Computed values

| crystal | symmetry | method | unit cell volume [Å³] | number of atoms in the cell |
|---|---|---|---|---|
| C21N | P-1 | r²SCAN | 401.7 | 44 |